| Formula | Symmetry | Case | Functional | Remark | Result |
|---|---|---|---|---|---|
| cubic MgLu2Zn | Fm-3m | - | WC | - | mean density of states in a window of roughly ±0.2 eV centred on EF 0.928 states/eV per atom; Fermi velocity averaged over the Fermi surface 3.015 10⁵ m/s |
| orthorhombic W3Nb | Cmcm | - | LAK | doubtful | mean density of states in a window of roughly ±0.2 eV centred on EF 0.303 states/eV per atom |
| Li4FeN2 | Immm | - | optB86b-vdW | - | mean density of states in a window of roughly ±0.2 eV centred on EF 0.488 states/eV per atom; spin polarization near the Fermi level 36.50 %; highest spin magnetic moment among all atomic sites 2.104 μB |
| tetragonal Ag2CuSbTe4 | I-42m | - | DFT (PBEsol) | - | mean density of states in a window of roughly ±0.2 eV centred on EF 0.447 states/eV per atom; G_VRH 10.95 GPa; Young's modulus (Voigt–Reuss–Hill average) 30.65 GPa; c11 61.63 GPa; c12 44.67 GPa; c13 45.92 GPa |
| ScPt | - | (110) slab, about 14 Å thick | r2SCAN meta-GGA | - | mean density of states in a window of roughly ±0.2 eV centred on EF 0.573 states/eV per atom |
| Lu2Ru3Pt | R-3m | - | BEEF-vdW | - | mean density of states in a window of roughly ±0.2 eV centred on EF 0.791 states/eV per atom |
| tetragonal NiAg3 | I4/mmm | - | r2SCAN meta-GGA | doubtful: the average over energy may be far from the value at the Fermi level itself, and can even change the other way | mean density of states in a window of roughly ±0.2 eV centred on EF 0.462 states/eV per atom |
| YRu3B2 | P6/mmm | - | DFT-LDA | - | mean density of states in a window of roughly ±0.2 eV centred on EF 0.628 states/eV per atom |
| tetragonal MoCo2Ti | P4/mmm | at 10 GPa | r2SCAN meta-GGA | - | mean density of states in a window of roughly ±0.2 eV centred on EF 1.104 states/eV per atom; Fermi velocity averaged over the Fermi surface 3.649 10⁵ m/s; ΔH relative to I4/mmm 8.79 meV atom⁻¹ |
| trigonal Co2SnGe2 | P-3m1 | - | vdW-DF-C09 | - | mean density of states in a window of roughly ±0.2 eV centred on EF 0.626 states/eV per atom |
| tetragonal MnFe3Pt | I4mm | - | LDA (VWN) | - | mean density of states in a window of roughly ±0.2 eV centred on EF 1.318 states/eV per atom; spin polarization near the Fermi level -10.12 %; highest spin magnetic moment among all atomic sites 2.762 μB |
| tetragonal MoRhAl | I4mm | - | r²SCAN-L | - | mean density of states in a window of roughly ±0.2 eV centred on EF 0.629 states/eV per atom; Fermi velocity averaged over the Fermi surface 2.888 10⁵ m/s |
| monoclinic Ta2PdAuAl2 | C2/m | - | DFT (PBEsol) | - | mean density of states in a window of roughly ±0.2 eV centred on EF 0.579 states/eV per atom; G_VRH 106.1 GPa; Young's modulus (Voigt–Reuss–Hill average) 269.6 GPa; Poisson's ratio νH in the Hill approximation 0.271; longitudinal sound velocity vl (polycrystalline) 5.150 km s⁻¹; vt (polycrystal) 2.888 km s⁻¹ |
| YbIn3 | Pm-3m | (111) surface, 5.3 Å film | HISS | doubtful | mean density of states in a window of roughly ±0.2 eV centred on EF 0.276 states/eV per atom |
| tetragonal SrGaN | P4/nmm | -3% uniaxial strain along [100], other dimensions held | optB88-vdW | - | mean density of states in a window of roughly ±0.2 eV centred on EF 0.169 states/eV per atom; elastic strain energy 5.795 meV atom⁻¹; tension-positive uniaxial stress -3.402 GPa |
| trigonal Co2AlSi2 | P-3m1 | -2% biaxial strain in the (0001) plane | HLE17 | - | mean density of states in a window of roughly ±0.2 eV centred on EF 0.262 states/eV per atom |
| rhombohedral Pt2Cu2Mn | R-3m | - | WC | not the ground state | mean density of states in a window of roughly ±0.2 eV centred on EF 0.704 states/eV per atom; spin polarization near the Fermi level -32.64 %; highest spin magnetic moment among all atomic sites 3.534 μB |
| Ni3GaTe2 | - | nanosheet | HISS | - | mean density of states in a window of roughly ±0.2 eV centred on EF 0.368 states/eV per atom |
| tetragonal Mn4FePtNi4 | P4/m | - | DFT-LDA | - | mean density of states in a window of roughly ±0.2 eV centred on EF 1.028 states/eV per atom; spin polarization near the Fermi level -33.42 %; highest spin magnetic moment among all atomic sites 3.191 μB; E_MCA (positive: easy axis, negative: easy plane) -0.267 meV atom⁻¹; volumetric magnetocrystalline anisotropy Kmc (positive for easy axis, negative for easy plane) -3.687 MJ/m³; mL (most magnetic element) 0.019 μB |
| monoclinic CoAgTe4 | P2/m | - | DFT-LDA | - | mean density of states in a window of roughly ±0.2 eV centred on EF 0.483 states/eV per atom |
| rhombohedral BaSrNiGa | R3m | at 2 GPa | HSE06 hybrid DFT | - | mean density of states in a window of roughly ±0.2 eV centred on EF 0.868 states/eV per atom; Fermi velocity averaged over the Fermi surface 3.584 10⁵ m/s |
| trigonal Ti3MoAl2 | P-3m1 | -0.75% uniaxial strain along [0001] | DFT (PBEsol) | doubtful: the average over energy may be far from the value at the Fermi level itself, and can even change the other way | mean density of states in a window of roughly ±0.2 eV centred on EF 0.446 states/eV per atom |
| TaIrNi2 | P4/mmm | - | OFR2 | - | mean density of states in a window of roughly ±0.2 eV centred on EF 0.362 states/eV per atom; Fermi velocity averaged over the Fermi surface 2.570 10⁵ m/s |
| tetragonal SrAg2PbS4 | I-42m | -1.5% uniaxial strain along [100] | AM05 | - | mean density of states in a window of roughly ±0.2 eV centred on EF 0.568 states/eV per atom |
| tetragonal CaNi4AsP2 | P4/mmm | - | MS-B86bl | - | mean density of states in a window of roughly ±0.2 eV centred on EF 0.609 states/eV per atom |
| In2Te | P-3m1 | - | WC+SOC | - | mean density of states in a window of roughly ±0.2 eV centred on EF 0.330 states/eV per atom; Fermi velocity averaged over the Fermi surface 7.820 10⁵ m/s |
| tetragonal SrCd4Ge3 | P4/mmm | - | r2SCAN meta-GGA | - | mean density of states in a window of roughly ±0.2 eV centred on EF 0.200 states/eV per atom; G_VRH 20.27 GPa; Young's modulus (Voigt–Reuss–Hill average) 54.11 GPa; c11 75.92 GPa; c12 42.89 GPa; c13 44.18 GPa |
| LaAuIn | - | (001) slab, about 12 Å thick (on the ordered crystal's own axes), with Sr for the outermost La | HISS+SOC | - | mean density of states in a window of roughly ±0.2 eV centred on EF 0.564 states/eV per atom |
| orthorhombic PdNiAuIn | Pmmm | -3% biaxial strain in the (001) plane, other dimensions held | rev-vdW-DF2 | - | mean density of states in a window of roughly ±0.2 eV centred on EF 0.260 states/eV per atom; elastic strain energy 33.57 meV atom⁻¹; average of the two in-plane principal stresses (tension taken as positive) -12.28 GPa |
| cubic Ba3BiO | Pm-3m | +2% biaxial strain in the (111) plane | SCAN | - | mean density of states in a window of roughly ±0.2 eV centred on EF 0.534 states/eV per atom |
| BaCaAu2Zn2 | P-3m1 | - | MS-B86bl | - | mean density of states in a window of roughly ±0.2 eV centred on EF 0.574 states/eV per atom |
| LaPdGaAl | R3m | (11-20) surface, 4.2 Å film | HSE06 hybrid DFT | - | mean density of states in a window of roughly ±0.2 eV centred on EF 1.000 states/eV per atom |